{"compound": "La2Mg5Si3", "space_group": "P4mm", "method": "r2SCAN", "unit cell volume [Å³]": 227.5, "number of atoms in the cell": 10, "volume per atom [Å³]": 22.75}
{"compound": "P4N2H4S4", "space_group": "P1", "method": "r²SCAN+D4", "unit cell volume (14 atoms) [Å³]": 241.4, "volume per atom [Å³]": 17.24}